DFT results

RPBE run on MnCu5 (space group C2/m), (001) slab finished: adsorption energy of C by RPBE = 3.22 eV